{"compound": "KBaAs", "space_group": "F-43m", "method": "SOGGA", "Poisson's ratio (Hill average)": 0.300, "longitudinal speed of sound in a polycrystal [km/s]": 3.278, "transverse speed of sound in a polycrystal [km/s]": 1.752, "elastic Debye temperature [K]": 173.5}
{"compound": "TaRuPtCu", "space_group": "Pmmm, no. 47", "method": "DFT (PBEsol)", "Poisson's ratio (Hill average)": 0.306, "longitudinal speed of sound in a polycrystal [km/s]": 5.163, "transverse speed of sound in a polycrystal [km/s]": 2.731, "elastic Debye temperature [K]": 375.6}
{"compound": "Nb2WMoCo8", "space_group": "P3m1", "method": "r2SCAN meta-GGA", "Poisson's ratio (Hill average)": 0.306, "longitudinal speed of sound in a polycrystal [km/s]": 6.386, "transverse speed of sound in a polycrystal [km/s]": 3.374, "elastic Debye temperature [K]": 489.8}
{"compound": "Ba2LuWO6", "space_group": "Fm-3m, no. 225", "method": "DFT (PBEsol)", "Poisson's ratio (Hill average)": 0.271, "longitudinal speed of sound in a polycrystal [km/s]": 5.675, "transverse speed of sound in a polycrystal [km/s]": 3.181, "elastic Debye temperature [K]": 435.4}